First-principles data

## Y4PdSn3 in #25
r2SCAN results
elastic constant (C11): 107 GPa
elastic constant (C12): 66.7 GPa
elastic constant (C13): 44.3 GPa
elastic constant (C22): 106 GPa
elastic constant (C23): 39.5 GPa
elastic constant (C33): 138 GPa

## CaY2InO in P4/mmm
r2SCAN results
unscreened plasma energy of free electrons: 2.97 eV
least unscreened plasma energy over polarisations: 2.41 eV
lowest plasmon: 0.69 eV
width of clear window above plasmon: 0.12 eV
sunlight absorbed by an opaque piece: 50 %
daylight through a 10 nm film: 25 %